Computed values

At the r2SCAN level, orthorhombic cesium gallium tungsten oxide Cs₃GaWO₆ (Cmc2₁) shows a cell volume of 1910 Å³ and a number of formula units Z of 8.
According to r2SCAN+U, Rb$_2$Cu$_3$O$_4$ (C2/m) has a cell volume (Z = 2) of 308.2 Å³ and a volume per atom of 17.12 Å³.
According to r2SCAN, BaTh3Ag2Ge4 (R-3m) has a volume of the unit cell (hexagonal axes, Z = 3) of 803.4 Å³ and a volume per atom of 26.78 Å³.
At the r2SCAN level, CsHg$_2$AlF$_6$ (Imma) shows a unit cell volume of 679.2 Å³ and a number of atoms in the cell of 40.